Computed values

* Ba2AgIn7 (P-4m2): r2SCAN theoretical density 6.71 g/cm3